Calculated properties

tetragonal La2Zr2O5Se2 [#139]; r²SCAN; formation energy from the elements: -3.33 eV/atom
tetragonal SbTe3 [#123]; r2SCAN+rVV10; Drude plasma frequency: 9.55 eV; vF,rms: 13.8 ×10⁵ m/s; interconnect figure of merit ρλ: 7.74 ×10⁻¹⁶ Ω m²; min. plasma freq.: 9.38 eV; Drude plasma energy (maximum over directions): 9.64 eV; ρ × λ (best axis): 7.56 ×10⁻¹⁶ Ω m²